Calculated properties

SnNb2O6 [C2/c] / r2SCAN meta-GGA / average linear thermal expansion coefficient at 300 K 5.7 ×10⁻⁶ K⁻¹ / mean α_L (300–1000 K) 6.7 ×10⁻⁶ K⁻¹ / coefficient of thermal expansion at 300 K in the full quasiharmonic approximation 6.0 ×10⁻⁶ K⁻¹ / Gruneisen constant at 300 K 0.73 / rate of pressure rise with temperature at constant volume at 300 K 1.8 MPa/K / zero-point volume expansion 0.50 % of volume
tetragonal BaCuTe₂(113) surface [P4/nmm, No. 129] / r2SCAN meta-GGA / WF 4.58 eV
monoclinic Al₂Ni₄Zr₃ [C2/m, No. 12] / r2SCAN meta-GGA / imaginary part of the dielectric constant due to interband transitions at 3 eV 13 / imaginary part of the dielectric constant due to interband transitions at 5 eV 8.5
monoclinic Bi₂Pt₂Sn [P2₁/m, No. 11] / r²SCAN+rVV10 / mean atoms-in-molecules (AIM) charge on Pt -0.93 e / mean atoms-in-molecules (AIM) charge on Sn 0.87 e / mean atoms-in-molecules (AIM) charge on Bi 0.50 e
Al₀.₄₃₇₅Ga₀.₅₆₂₅As/Al₀.₇₅Ga₀.₂₅As, pseudomorphic on GaAs(001) / HSE06+SOC / conduction band discontinuity ΔE_c (positive if higher in Al₀.₇₅Ga₀.₂₅As) -0.137 eV / valence band discontinuity ΔE_v (positive if higher in Al₀.₄₃₇₅Ga₀.₅₆₂₅As) 0.183 eV / calculated energy gap of Al₀.₄₃₇₅Ga₀.₅₆₂₅As 1.92 eV / calculated energy gap of Al₀.₇₅Ga₀.₂₅As 1.96 eV
TbAgAs2 [Pnma], (100) surface, ending in half a plane of As over Tb / r2SCAN meta-GGA / direction-averaged surface stress (tensile positive) -0.3 N/m
ZnSc2O4 [Fd-3m], F on O's site / r²SCAN with HSE06 band edges / E(+1/0) - E_VBM 4.85 eV / E_CBM - E(+1/0) 0.03 eV
orthorhombic Ni₅V [Cmmm, No. 65] / AM05 / density of states within about 0.2 eV of the Fermi energy 1.103 states/eV per atom
cubic dipotassium sodium hexafluoroaluminate [Fm3̄m, No. 225] / DFT (PBEsol) / softest optical mode frequency at q = 0 (negative if unstable) 33.51 1/cm
Ti2CrPd [P4/mmm] / r2SCAN meta-GGA / n(Ti 3d) per atom summed over filled states 2.8 / occupied Ti 3d band center relative to the Fermi level -1.89 eV / n(Cr 3d) per atom summed over filled states 5.3 / occupied Cr 3d band center relative to the Fermi level -1.57 eV / n(Pd 4d) per atom summed over filled states 9.2 / occupied Pd 4d band center relative to the Fermi level -4.16 eV
film of TiCu₂Al on Ga₂AsSb(110) / r²SCAN with HSE06 band edges (remark: this method failed its lab check) / n-type Schottky barrier -0.15 eV / p-type Schottky barrier 0.56 eV
tetragonal AgBaFSe [P4/nmm, No. 129], vacancy on the F sublattice (V_F) / HSE06 hybrid DFT / E(+1/0) - E_VBM 2.13 eV / E_CBM - E(+1/0) 0.13 eV
Sr2RhIr [Amm2] / r2SCAN meta-GGA / reflectivity at 450 nm 43 % / reflectivity at 550 nm 43 % / reflectivity at 633 nm 42 % / reflectivity at 650 nm 41 %
Mg2Sn2SiO8 [C2/m] / PBEsol+D3(BJ) / ΔE_f -2.18 eV/atom
CaFe2O4-type magnesium aluminate, vacancy on the Mg sublattice (V_Mg) / r²SCAN with HSE06 band edges (remark: further charges may be stable) / number of unpaired electrons in the +2 charge state 0.00 / number of unpaired electrons in the 0 charge state 0.00 / number of unpaired electrons in the -1 charge state 1 / number of unpaired electrons in the -2 charge state 0.00
ordered GaSe₀.₅S₀.₅, I-on-Se substitution (I_Se) in a sheet, on 1 of 8 sublattice sites / PET-OMat-S (machine-learned potential) / substitutional energy 0.82 eV
cubic Ge₄LiMg₈ [Pm3̄m, No. 221] / r²SCAN+rVV10 / calculated density 3.09 g cm⁻³ / energy relative to competing phases 60 meV per atom / cohesion energy 2.77 eV/atom / density of states at the Fermi energy 0.22 per eV per atom
monoclinic Br₆PbZr [C2/m, No. 12] / r²SCAN+rVV10 shifted to the HSE06 gap / direct optical absorption onset E_onset at 1 μm⁻¹ 3.29 eV / calculated excess of the optical onset over the energy gap 0.02 eV / direct optical absorption onset E_onset at 10 μm⁻¹ 3.36 eV / direct absorption coefficient at 589 nm 0.00 per μm / ideal solar cell efficiency for a 0.5 μm thick absorber with direct absorption only 2.3 %
CoCuP [P4/nmm] / r2SCAN meta-GGA / net magnetic moment μ 0.14 μB per atom
scheelite-type lanthanum arsenate, interstitial As (Asᵢ), under the most favorable growth conditions for the defect / r²SCAN with HSE06 band edges / formation energy in the +5 charge state with the Fermi level at the valence band maximum -6.58 eV / formation energy in the +4 charge state with the Fermi level at the valence band maximum -5.55 eV / formation energy in the +3 charge state with the Fermi level at the valence band maximum -4.32 eV / formation energy in the +2 charge state with the Fermi level at the valence band maximum -0.99 eV / formation energy in the +1 charge state with the Fermi level at the valence band maximum 1.30 eV / formation energy in the 0 charge state with the Fermi level at the valence band maximum 5.79 eV
orthorhombic B₂FeMn [Pmn2₁, No. 31] / r2SCAN meta-GGA / normalized volume derivative of the magnetic moment, (V/M)(dM/dV) 1.65 / bulk modulus under hydrostatic loading 222 GPa
inverse spinel magnesium indium oxide [Imma, No. 74], Cd-on-In substitution (Cd_In) (6-fold site), on 1 of 8 sublattice sites / DD-RSH-CAM / calculated widest DOS gap near the Fermi level E_F 1.613 eV / calculated energy gap between occupied and unoccupied states 1.596 eV / total spin moment m_s of the cell 1 μ_B / largest atomic spin magnetic moment 0.361 μ_B
orthorhombic Bi₂Sr₃Tl [Immm, No. 71] / r²SCAN+rVV10 / unscreened Drude plasma energy 1.96 eV / minimum Drude plasma frequency over polarization directions 0.54 eV / lowest plasmon energy 11.11 eV / onset of interband transitions 0.34 eV / solar absorptance α_s (opaque) 55 % / VLT (10 nm film) 22 %
orthorhombic bismuth metaphosphate [C222₁, No. 20], hole transport / HSE06+SOC / thermoelectric power at 300 K and a carrier density of 1e+18 cm⁻³ 722 μV/K / thermoelectric power at 300 K and a carrier density of 1e+19 cm⁻³ 524 μV/K / thermoelectric power at 300 K and a carrier density of 1e+20 cm⁻³ 328 μV/K / thermoelectric power at 300 K and a carrier density of 1e+21 cm⁻³ 141 μV/K